formula  space group  functional  result
Mg2NiGa3  Cmcm  r²SCAN  conventional cell volume 380.6 Å³; number of formula units Z 4; volume per atom 15.86 Å³
TiCuGaAl  Pmmm  HSE  conventional cell volume (Z = 1) 57.93 Å³; volume per atom 14.48 Å³
Zr4Cd2O  P-1  HSE12s  conventional cell volume (Z = 1) 136.0 Å³
LiSrRhF6  P312  r²SCAN  conventional cell volume 124.4 Å³; number of formula units Z 1
CoAs2  P21/c  GGA-PBEsol  conventional cell volume (12 atoms) 181.1 Å³; volume per atom 15.09 Å³
Ba5O4  I4/m  r²SCAN  conventional cell volume (18 atoms) 437.9 Å³; volume per atom 24.33 Å³
LuCoSn  Pnma  r²SCAN  conventional cell volume (Z = 4) 238.1 Å³
Sn2GeSi  P3m1  PET-MAD-S 1.6 (machine-learned potential)  conventional cell volume 112.6 Å³; number of formula units Z 1
Ge2Si5  Imma  GGA-PBE  conventional cell volume (Z = 4) 596.2 Å³; volume per atom 21.29 Å³
Ga3As2Sb  I-4m2  PET-OMat-S+D3(BJ) (machine-learned potential)  conventional cell volume (12 atoms) 298.3 Å³
beta-strontium imide  -  r²SCAN  conventional cell volume (Z = 4) 166.4 Å³; volume per atom 13.87 Å³
RbPd2Ge2  I4/mmm  r²SCAN  conventional cell volume 244.3 Å³; number of atoms in the cell 10
Ba6Au2Al  Fmmm  PET-OMAD-S (machine-learned potential)  conventional cell volume 1451 Å³; number of formula units Z 4
xenon(II) chloride  P2/c  r2SCAN+D3  conventional cell volume 467.9 Å³; number of atoms in the cell 12; volume per atom 38.99 Å³
zinc-blende SiGe  -  PET-MAD-S 1.6 (machine-learned potential)  conventional cell volume 171.3 Å³; number of formula units Z 4
Ti3MoCo2Si3  Amm2  r2SCAN+rVV10  conventional cell volume (Z = 2) 241.1 Å³; volume per atom 13.40 Å³
Hf2Ge  I4/mcm  PET-MAD-S 1.6 (machine-learned potential)  conventional cell volume (12 atoms) 229.3 Å³; volume per atom 19.11 Å³
MgPbSe2  I-42d  PET-OMAD-S (machine-learned potential)  conventional cell volume (Z = 4) 511.0 Å³
NbTi3P2  I4mm  r²SCAN  conventional cell volume 178.4 Å³; number of formula units Z 2; volume per atom 14.86 Å³
BaY2S3  P-3m1  r²SCAN  conventional cell volume 145.1 Å³; number of formula units Z 1; volume per atom 24.19 Å³
BaSrZr2O6  I4mm  HSE  conventional cell volume 289.6 Å³; number of atoms in the cell 20
Nb4Mo3Ni2  P-3m1  SevenNet-l3i5 (machine-learned potential)  conventional cell volume 143.6 Å³; number of formula units Z 1
CaLaLiSSe2  Cmcm  GGA-PBEsol  conventional cell volume 570.5 Å³; number of atoms in the cell 24; volume per atom 23.77 Å³
Cr3Fe3Ge2  Amm2  SevenNet-l3i5 (machine-learned potential)  conventional cell volume 191.4 Å³; number of formula units Z 2